Simulation summary

Compound  Symmetry  Functional  Result
CaCuC2O6  P-1  r2SCAN  volume of the conventional unit cell (Z = 1) 108.2 Å³; volume per atom 10.82 Å³
MoNb8C9  P-31m  r2SCAN  unit cell volume (18 atoms) 200.7 Å³; volume per atom 11.15 Å³
Li2H  P-3m1  rev-vdW-DF2  cell volume V (Z = 1) 34.68 Å³; volume per atom 11.56 Å³
In4Y2Ba6O15  P2/c  r2SCAN  unit-cell volume (Z = 2) 939.1 Å³